Simulation summary

When BaTeBr (space group Immm) is calculated with r2SCAN meta-GGA (remark: doubtful), the hole mass (harmonic mean over directions) is 1.050 m_e.
We ran r2SCAN meta-GGA on orthorhombic Ti3CuC (space group Cmcm) and found that its mean Bader basin volume (Ti) is 11.0 Å³, its mean Bader basin volume (Cu) is 21.0 Å³ and its mean Bader basin volume (C) is 13.6 Å³.
When rhombohedral Rh2Au2Zn3 (space group R-3m) is calculated with r2SCAN meta-GGA, the electrons per atom (filled shells, Rh 4d) is 8.8, the band centre from the Fermi level (filled shells, Rh 4d) is -1.93 eV, the electrons per atom (filled shells, Au 5d) is 9.7, the band centre from the Fermi level (filled shells, Au 5d) is -4.64 eV, the electrons per atom (filled shells, Zn 3d) is 10 and the band centre from the Fermi level (filled shells, Zn 3d) is -7.22 eV.
We ran r²SCAN with HSE06 band edges on Pd2Ge on ZnO(000-1) (remark: this method failed its lab check) and found that its electron barrier is 0.42 eV and its hole barrier is 2.08 eV.
When rhombohedral MgAg12In6 (space group R-3) is calculated with r2SCAN meta-GGA, the states at the Fermi level per eV per atom of its element (Ag 4d) is 0.050, the states at the Fermi level per eV per atom of its element (In 5s) is 0.094 and the states at the Fermi level per eV per atom of its element (In 5p) is 0.58.
When monoclinic Al2Te5 (space group C2/m) is calculated with r²SCAN + spin-orbit coupling (remark: The undoped crystal's own electrons and holes change the coefficient by 10 μV/K or more up to 10¹⁸ per cm³ at 900 K, and the second set's often at heavier doping and lower temperature too. Those values hang on the gap, and on giving electrons and holes the same relaxation time. r2SCAN usually makes a gap too narrow. HSE06 gives these bands a gap of 1.38 eV), the undoped Seebeck coefficient (best conducting, 600 K) is -180 μV/K, the undoped Seebeck coefficient (best conducting, 900 K) is -177 μV/K, the undoped Seebeck coefficient (second, 600 K) is -377 μV/K, the undoped Seebeck coefficient (second, 900 K) is -166 μV/K, the undoped Seebeck coefficient (third, 600 K) is 231 μV/K and the undoped Seebeck coefficient (third, 900 K) is 20 μV/K.
We ran r2SCAN meta-GGA on tetragonal SrCuSeF (space group P4/nmm) and found that its bulk over shear modulus is 2.33, its longitudinal sound speed is 4.28 km/s, its transverse sound speed is 2.24 km/s, its mean sound speed is 2.50 km/s, its Debye temperature is 284 K and its minimum lattice thermal conductivity is 0.71 W/(m K).
When orthorhombic Tb2Al (space group Pnma) is calculated with r2SCAN meta-GGA, the absorption of a small sphere in water (400 to 700 nm) is 17 μm²/μm³ and the absorption of a small sphere in water (700 to 1350 nm) is 5.3 μm²/μm³.
We ran r²SCAN+rVV10 on cubic WN2 (space group Fd-3m) and found that its density is 4.59 g/cm³, its energy above competing phases is 275 meV/atom and its cohesive energy is 6.25 eV/atom. Experimentally, WN2 (hexagonal) has a density of 7700 kg/m³.
When tetragonal Cu4Si (space group I4/m) is calculated with r2SCAN meta-GGA, the plasma frequency is 7.40 eV, the rms Fermi velocity is 9.64 ×10⁵ m/s, the resistivity times mean free path is 9.09 ×10⁻¹⁶ Ω m², the lowest plasma frequency is 7.21 eV, the highest plasma frequency is 7.49 eV and the resistivity times mean free path along best axis is 8.98 ×10⁻¹⁶ Ω m².
When rhombohedral MgSi4C4 (space group R-3m) is calculated with HSE06 hybrid DFT, the complexity factor of the holes in HSE06 is 7.7, the hole mass in HSE06, in the lightest direction is 0.19 mₑ, the hole mass in HSE06, in the heaviest direction is 3.25 mₑ, the least vertical distance from the holes' band to the next, near its edge, in HSE06 is 0.92 eV, the assured complexity factor of the holes in HSE06 is 7.7 and the assured density-of-states mass of the holes in HSE06 is 1.95 mₑ.
When AgBi2RuO8 (space group Cmmm) is calculated with r2SCAN meta-GGA, the mean Bader basin volume (Ag) is 14.6 Å³, the mean Bader basin volume (Bi) is 14.3 Å³, the mean Bader basin volume (Ru) is 10.1 Å³ and the mean Bader basin volume (O) is 12.9 Å³.
When Hf2Nb9Tc (space group P4/mmm) is calculated with r2SCAN meta-GGA, the formation energy is -0.08 eV/atom.
We ran r²SCAN+rVV10 on Sc4Al2O (space group I4/mmm) and found that its volume is 19.3 Å³/atom.
We ran HSE06 hybrid DFT on Zr on La's site in TlLaGeSe4 (space group Pbca) and found that its transition level above valence band (+1/0) is 1.52 eV, its transition level below conduction band (+1/0) is 0.47 eV, its transition level above valence band (0/-1) is 1.66 eV and its transition level below conduction band (0/-1) is 0.33 eV.
When tetragonal Si3Ge(112) [diamond structure (110)] with an orthorhombic ZnGeN2(010) overlayer is calculated with r²SCAN+rVV10, the work of separation is 2.69 J/m², the shortest distance across is 1.75 Å and the interface dipole is -0.15 eV.
We ran r2SCAN meta-GGA on SrSnS2F (space group P4/nmm) and found that its formation energy is -1.96 eV/atom.
We ran r2SCAN meta-GGA on Mg2RhAg (space group P4/mmm) and found that its field gradient Vzz (Mg) is 0.32 ×10²¹ V/m², its field gradient's asymmetry (Mg) is 0.00, its quadrupole coupling size (Mg) is 1.55 MHz, its highest NQR line (Mg) is 0.466 MHz, its field gradient Vzz (Rh) is 4.11 ×10²¹ V/m² and its field gradient's asymmetry (Rh) is 0.00.
When PdCuIn4 (space group I422) is calculated with HSE06 hybrid DFT (remark: doubtful: it includes the strain energy of another functional's geometry), the formation energy is -0.30 eV/atom.
When orthorhombic GdFeO3 is calculated with r²SCAN+U and HSE06, the highest polar longitudinal frequency is 651 cm-1.
We ran r2SCAN meta-GGA on V2RhIr (space group Cmmm) and found that its electrons per atom (filled shells, V 3d) is 3.8, its band centre from the Fermi level (filled shells, V 3d) is -2.16 eV, its electrons per atom (filled shells, Rh 4d) is 8.2, its band centre from the Fermi level (filled shells, Rh 4d) is -3.25 eV, its electrons per atom (filled shells, Ir 5d) is 7.9 and its band centre from the Fermi level (filled shells, Ir 5d) is -3.62 eV.
We ran HSE06 + spin-orbit coupling on electrons in CsBe2(BO3)F2 (space group R32) and found that its Seebeck coefficient at 600 K (doping 1e+18 per cm³) is -496 μV/K, its Seebeck coefficient at 600 K (doping 1e+19 per cm³) is -300 μV/K and its Seebeck coefficient at 600 K (doping 1e+20 per cm³) is -126 μV/K.
When orthorhombic Ca3SbP (space group Pmmn) is calculated with HSE06 hybrid DFT, the computed least direct gap is 1.29 eV, the computed band gap with spin-orbit coupling is 1.23 eV and the computed least direct gap with spin-orbit coupling is 1.23 eV.
When Fm-3m CoSi2(110) on Pm-3m SrTiO3(100), fit 2 is calculated with r²SCAN+rVV10 with HSE06 band edges (remark: this method failed a lab check: a barrier's change between two metals on one substrate), the electron barrier is 0.328 eV and the hole barrier is 3.01 eV.
We ran LDA (VWN) on hexagonal MoNiRu (space group P-6m2) and found that its density of states within about 0.2 eV of the Fermi level is 1.476 states/eV per atom and its mean Fermi velocity is 2.866 10⁵ m/s.
We ran r2SCAN meta-GGA on tetragonal Hf2NbGa (space group P4/mmm) and found that its formation energy is -0.27 eV/atom.
We ran r2SCAN meta-GGA on Ba2Sr2Y2Cu6O13 (space group Fmm2) and found that its rms displacement at 298 K (Ba, a) is 0.083 Å, its rms displacement at 298 K (Ba, b) is 0.084 Å, its rms displacement at 298 K (Ba, c) is 0.089 Å, its rms displacement at 298 K (Sr, a) is 0.098 Å, its rms displacement at 298 K (Sr, b) is 0.106 Å and its rms displacement at 298 K (Sr, c) is 0.087 Å.
We ran r²SCAN+U on monoclinic Ba8Mn8O23 (space group Cm) and found that its formation energy is -2.54 eV/atom.
We ran r2SCAN meta-GGA on monoclinic Pd2Se3 (space group C2/m) and found that its reflectance (450 nm) is 54 %, its reflectance (550 nm) is 60 %, its reflectance (633 nm) is 61 % and its reflectance (650 nm) is 61 %.
When half-Heusler HfPtGe (uniaxially strained by +2.4% along [001]) is calculated with HSE06 hybrid DFT, the computed band gap is 1.41 eV.
When monoclinic Cs2Ce2US6 (space group C2/m) is calculated with r²SCAN+rVV10 shifted to the HSE06 gap, the computed onset above band gap is 0.00 eV, the onset of direct absorption at 10 per μm is 2.68 eV, the direct absorption at 589 nm is 0.00 per μm and the efficiency of an ideal solar cell 0.5 μm thick by direct absorption is 6.7 %.
When orthorhombic ordered Hf0.5Ti0.5Ir (space group Imma) is calculated with PET-OMat-S (machine-learned potential), the volume is 16.4 Å³/atom.